crystal	symmetry	functional	result
SmSI	R-3m	r²SCAN+rVV10	average second-order on-site IFC of Sm atoms 130 N/m; average second-order on-site IFC of S atoms 124 N/m; average second-order on-site IFC of I atoms 46 N/m
LaRu₂Ge₂	I4/mmm	r²SCAN	interband contribution to ε2 at 0.5 eV 23; interband contribution to ε2 at 0.75 eV 31; interband contribution to ε2 at 1 eV 20; interband contribution to ε2 at 1.25 eV 13; interband contribution to ε2 at 1.5 eV 12; interband contribution to ε2 at 2 eV 18